Computed values

We ran r²SCAN+U+rVV10 on CoCl2 [No. 166] and found that its layer net moment is 3 μB per formula unit, its layer thickness between outermost nuclei is 2.66 Å, its layer strain when freed is 0.0 %, its layer spacing in the crystal is 5.72 Å and its shortest contact between layers is 3.69 Å.
When MgMnCl6 [No. 5] is calculated with r²SCAN+U+rVV10, the layer net moment is 3 μB per formula unit, the layer thickness between outermost nuclei is 2.68 Å, the layer spacing in the crystal is 5.74 Å and the shortest contact between layers is 3.56 Å.